Q: What does HSE06 give for Eu2Co4AsP3 (Amm2)?
A: The DOS spin polarization near EF is 15.41 % and the max. atomic spin moment ms is 6.888 Bohr magnetons.

Q: What does r²SCAN with HSE06 band edges give for substitutional chlorine on the oxygen site (Cl_O) in LaO9V3 (P21/m, monoclinic) (site 2e at 0.07 0.25 0.35, in the growth that favours it most) (remark: further charges may be stable)?
A: The energy of formation for net charge +1 with the electron chemical potential at the VBM is -0.98 eV and the energy of formation for net charge 0 with the electron chemical potential at the VBM is 1.75 eV.

Q: What does r2SCAN give for CoFeHfSc (F-43m, cubic)?
A: The interband ε2 at 0.5 eV is 18, the interband ε2 at 0.75 eV is 27, the interband ε2 at 1 eV is 35, the interband ε2 at 1.25 eV is 33, the interband ε2 at 1.5 eV is 26 and the interband ε2 at 2 eV is 19.

Q: What does r2SCAN give for PtGe2 on H-terminated diamond(110)?
A: The areal energy density of the interface is 0.13 J/m².

Task: estimate the HSE06 result for Cs2FeO6Sr (Fm-3m, cubic) (remark: not the ground state; doubtful).
Answer: calculated electronic band gap 0.6 eV

Q: What does r2SCAN give for Au4InSb (P2/c)?
A: The reflectance at a wavelength of 450 nm is 64 %, the reflectance at a wavelength of 550 nm is 73 %, the reflectance at a wavelength of 633 nm is 74 % and the reflectance at a wavelength of 650 nm is 74 %.

Q: What does r²SCAN+rVV10 shifted to the HSE06 gap give for Ac2Br2MgN2 (I4/mmm, tetragonal)?
A: The calculated absorption onset energy minus bandgap is 1.54 eV, the photon energy hν at the 10 per micron onset of direct absorption is 3.82 eV, the linear absorption coefficient (direct transitions, 589 nm) is 0.00 per μm and the photovoltaic efficiency limit of a 0.5 μm film from direct optical transitions is 2.7 %.

Task: estimate the r2SCAN result for C4Y3 (P4/mnc, tetragonal) (at 300 K).
Answer: frequency at which the normalised accumulated lattice thermal conductivity for 100 nm crystallites reaches 50% 75 1/cm and frequency at which the normalised accumulated lattice thermal conductivity for 100 nm crystallites reaches 90% 188 1/cm

Q: What does r2SCAN give for La3ZnAlS7 (P63)?
A: The Raman shift of the strongest line is 327 1/cm, the area % of the strongest Raman peak is 23, the scattering efficiency of the strongest Raman-active phonon is 330 ×10⁻⁹ per cm per sr, the Raman scattering efficiency dS/dΩ summed over all modes is 1500 ×10⁻⁹ per cm per sr and the Tr(ε∞)/3 is 6.14.

Q: What does r²SCAN+rVV10 give for GeTeSe glass (atomic ratio Ge:Te:Se = 30:57:13) (remark: a learned potential made the glass; this method failed its lab check; its conductivities tend to be low)?
A: The harmonic (Allen-Feldman) thermal conductivity at 100 K is 0.125 W m⁻¹ K⁻¹, the harmonic (Allen-Feldman) thermal conductivity at 150 K is 0.130 W m⁻¹ K⁻¹, the harmonic (Allen-Feldman) thermal conductivity at 200 K is 0.131 W m⁻¹ K⁻¹, the harmonic (Allen-Feldman) thermal conductivity at 250 K is 0.132 W m⁻¹ K⁻¹, the harmonic (Allen-Feldman) thermal conductivity at 400 K is 0.133 W m⁻¹ K⁻¹ and the harmonic (Allen-Feldman) thermal conductivity at 500 K is 0.133 W m⁻¹ K⁻¹.

Task: estimate the HSE06 result for C10H7NO2 (P-1).
Answer: calculated Eg (direct) 2.57 eV and calculated energy gap including spin-orbit interaction 2.37 eV

Task: estimate the r2SCAN result for Al2GePt8 (C2/m, monoclinic).
Answer: interband ε2 at 0.5 eV 82, interband ε2 at 0.75 eV 54, interband ε2 at 1 eV 44, interband ε2 at 1.25 eV 36, interband ε2 at 1.5 eV 30 and interband ε2 at 2 eV 21

Task: estimate the r²SCAN+rVV10 with dielectric-dependent hybrid r²SCAN band edges result for I-42d CuGaTe2(110) on F-43m ZnTe(110).
Answer: valence band discontinuity ΔEv (positive if higher in CuGaTe2) 0.62 eV

Task: estimate the r2SCAN result for Au2La (P6/mmm, hexagonal).
Answer: unscreened intraband plasma energy 4.97 eV, smallest principal value of unscreened ħω_p 4.25 eV, energy of the lowest-lying plasmon 2.97 eV, width of the transparency window above the plasmon 0.00 eV, LSPR quality factor −ε′/ε″ (λ = 633 nm) 1.1 and solar absorptivity of the opaque material 38 %

Task: estimate the r2SCAN result for Au5Mn3 (C2/m, monoclinic).
Answer: largest spin magnetic moment in an atom-centered sphere 4.28 Bohr magnetons

Q: What does r²SCAN+U+rVV10 give for Cl5MnSrTl (C2/c, monoclinic)?
A: The NN Mn–Cl separation is 2.37 Å, the NN Sr–Cl separation is 2.78 Å and the NN Tl–Cl separation is 3.01 Å.

Task: estimate the r²SCAN+rVV10 result for C2H6N4O (P21/c, monoclinic).
Answer: energy separation between the two highest valence bands 0.00 eV

Task: estimate the M08-HX result for ordered Sc0.25Ga0.25Al0.5N (P4mm, tetragonal).
Answer: calculated minimum direct energy gap 4.695 eV

Q: What does r²SCAN and r²SCAN+rVV10 give for Li3VO4·8H2O (P1, triclinic)?
A: The electronic part of the relative permittivity (εel) is 2.38, the lattice contribution to the permittivity ε_latt is 2.85, the refr. index is 1.54, the optical anisotropy Δn is 0.018, the below-bandgap Fresnel reflectance is 0.045 and the αe is 20.5 Å³ per formula unit.

Task: estimate the r²SCAN+rVV10 result for tetragonal SrWO4 (001) covered by L12 CuAu3 (100).
Answer: shortest interatomic distance across the interface 2.02 Å and interface dipole potential 1.21 eV

Q: What does r2SCAN give for Mg3Pd2RuSn3 (P-62m, hexagonal)?
A: The average net Bader charge per Mg atom is 1.60 e, the average net Bader charge per Ru atom is -1.27 e, the average net Bader charge per Pd atom is -1.47 e and the average net Bader charge per Sn atom is -0.19 e.

Q: What does mTASK give for MnTe8Ti (P422, tetragonal)?
A: The total magnetic moment per atom is 0.4 Bohr magnetons per atom.

Q: What does r²SCAN+rVV10 give for AgBSe3Zn (Pc, monoclinic)?
A: The heat of formation is -0.4 eV atom⁻¹.

Q: What does r²SCAN+U give for SrFeSbO5 (C2/c)?
A: The oxygen 2p occupation number per atom is 5.2 and the VBM-referenced center of mass of the occupied O 2p partial DOS is -2.23 eV.

Task: estimate the HSE06 result for low-temperature tetragonal La2NiO4.
Answer: electronic part of the relative permittivity (εel) 4.59, refr. index 2.14, optical anisotropy Δn 0.073, below-bandgap Fresnel reflectance 0.132 and αe 12.4 Å³ per formula unit

Task: estimate the r2SCAN result for GePRu2Y (I4mm, tetragonal).
Answer: unscreened plasma frequency 4.70 eV, rms band velocity at the Fermi level 6.58 ×10⁵ m/s, resistivity–mean free path product (ρλ) 14.9 ×10⁻¹⁶ Ω m², lowest Drude plasma frequency 3.95 eV, ħω_p (max) 5.92 eV and product of resistivity and electron mean free path along the most favourable axis 9.56 ×10⁻¹⁶ Ω m²

Task: estimate the r2SCAN result for CaInNi5 (R-3m, rhombohedral).
Answer: nickel 3d occupation number per atom 8.9, centroid of the occupied Ni 3d PDOS (EF = 0) -1.83 eV, indium 5s occupation number per atom 1.4, centroid of the occupied In 5s PDOS (EF = 0) -6.30 eV, indium 5p occupation number per atom 2.6 and centroid of the occupied In 5p PDOS (EF = 0) -3.22 eV

Q: What does r2SCAN give for ordered Hf1.5Zr1.5Pt2 (Pm, monoclinic)?
A: The calculated electronic band gap is 0.0 eV.

Task: estimate the r²SCAN+SOC result for holes in Pt3Si (C2/m, monoclinic) (remark: The undoped crystal's own electrons and holes change the coefficient by 10 μV/K or more up to 10²¹ per cm³ at 300 K, up to 10²¹ at 600 K and up to 10²¹ at 900 K, and the second set's often at heavier doping and lower temperature too. Those values hang on the overlap, and on giving electrons and holes the same relaxation time).
Answer: absolute Seebeck coefficient S(T = 600 K) at doping level N = 1e+18 cm⁻³ 13 μV/K, absolute Seebeck coefficient S(T = 600 K) at doping level N = 1e+19 cm⁻³ 13 μV/K, absolute Seebeck coefficient S(T = 600 K) at doping level N = 1e+20 cm⁻³ 17 μV/K and absolute Seebeck coefficient S(T = 600 K) at doping level N = 1e+21 cm⁻³ 45 μV/K

Q: What does PBEsol give for Mn7Pd9 (I4/mmm, tetragonal)?
A: The current-weighted MFP at 300 K is 33 nm and the transport spin polarization P (majority minus minority) is -46 %.

Task: estimate the HSE06 result for C16H16NO2Ru (P-1, triclinic).
Answer: calculated electronic band gap 3.4 eV

Q: What does r²SCAN with HSE06 band edges give for substitutional lanthanum on the calcium site (La_Ca) in scheelite-type CaMoO4 (in the growth that favours it most) (remark: further charges may be stable)?
A: The energy of formation for net charge +1 with the electron chemical potential at the VBM is -3.75 eV and the energy of formation for net charge 0 with the electron chemical potential at the VBM is 0.03 eV.